First-principles data

Q: What does LDA give for YGaN2 (I-42d)?
A: The volume of the unit cell (Z = 4) is 204.9 Å³.

Task: estimate the SCAN result for Mg4ScAg (P4/mmm).
Answer: volume of the unit cell (6 atoms) 125.8 Å³

Q: What does r2SCAN give for KAgAlF5 (Pmmm)?
A: The volume of the unit cell is 119.6 Å³ and the number of formula units Z is 1.

Task: estimate the PBE result for ErNdFe12P7 (P-6).
Answer: volume of the unit cell (Z = 1) 255.4 Å³ and volume per atom 12.16 Å³

Task: estimate the PBE result for K3SbTe4 (I-43m).
Answer: volume of the unit cell (Z = 2) 638.3 Å³

Task: estimate the PBEsol+D3 result for BSe (R-3m).
Answer: volume of the unit cell (hexagonal axes, Z = 6) 187.3 Å³

Q: What does MACE-MPA-0 (machine-learned potential) give for In3Ga2N2As3 (Cm)?
A: The volume of the unit cell (20 atoms) is 417.7 Å³.

Q: What does r2SCAN+D3 give for Zr2AgH2 (I4/mmm)?
A: The volume of the unit cell is 133.6 Å³, the number of formula units Z is 2 and the volume per atom is 13.36 Å³.

Task: estimate the r2SCAN+rVV10 result for BeAl2S4 (Fd-3m).
Answer: volume of the unit cell (56 atoms) 914.5 Å³

Q: What does r2SCAN give for MoTi2Al (Fm-3m)?
A: The volume of the unit cell is 254.1 Å³ and the number of atoms in the cell is 16.

Q: What does PBEsol give for Hf3ZrTi2C3N3 (P31m)?
A: The volume of the unit cell (Z = 1) is 134.8 Å³.

Task: estimate the LDA result for CuGaGe (F-43m).
Answer: volume of the unit cell 188.4 Å³ and number of formula units Z 4